{"formula": "orthorhombic InAl2P3", "sg": "Imm2", "xc": "DFT-PBEsol", "unit cell volume (Z = 2) [Å³]": 263.2, "volume per atom [Å³]": 21.94}
{"formula": "Sr2MgMoO6", "sg": "Fm-3m", "xc": "DFT-r2SCAN", "cell volume [Å³]": 492.4, "number of formula units Z": 4, "volume per atom [Å³]": 12.31}
{"formula": "rhombohedral Zn4S3Te", "sg": "R3m", "xc": "DFT-r2SCAN", "volume of the unit cell (hexagonal axes) [Å³]": 520.4, "number of atoms in the cell": 24, "volume per atom [Å³]": 21.68}
{"formula": "monoclinic TaVS5", "sg": "Pm", "xc": "DFT (LDA)", "volume of the unit cell [Å³]": 136.1, "number of formula units Z": 1, "volume per atom [Å³]": 19.45}
{"formula": "α-Ta", "xc": "DFT-r2SCAN", "cell volume V (2 atoms) [Å³]": 36.21, "volume per atom [Å³]": 18.10}
{"formula": "Mg4Pd3AuAl2", "sg": "C2", "xc": "DFT-r2SCAN", "volume of the conventional unit cell (20 atoms) [Å³]": 353.9}
{"formula": "Cs2K2HfSe4", "sg": "C222", "xc": "SCAN", "volume of the conventional unit cell [Å³]": 871.5, "number of atoms in the cell": 18, "volume per atom [Å³]": 48.42}
{"formula": "tetragonal NaAlTe2", "sg": "I4/mcm", "xc": "r2SCAN+rVV10", "conventional cell volume (16 atoms) [Å³]": 459.4, "volume per atom [Å³]": 28.71}
{"formula": "LiAuF4", "sg": "C2/m", "xc": "DFT-r2SCAN", "unit-cell volume (Z = 2) [Å³]": 155.5}
{"formula": "rhombohedral GeSb2Te4", "sg": "R3m", "xc": "HSE06+D3", "unit cell volume (hexagonal axes, Z = 3) [Å³]": 621.6, "volume per atom [Å³]": 29.60}
{"formula": "trigonal InNiVBr6", "sg": "P312", "xc": "DFT-r2SCAN", "remark": "not the ground state", "cell volume V (9 atoms) [Å³]": 245.5, "volume per atom [Å³]": 27.28}
{"formula": "orthorhombic InSe", "sg": "Pnnm", "xc": "PET-OMAD-S (machine-learned potential)", "unit cell volume [Å³]": 204.7, "number of atoms in the cell": 8, "volume per atom [Å³]": 25.59}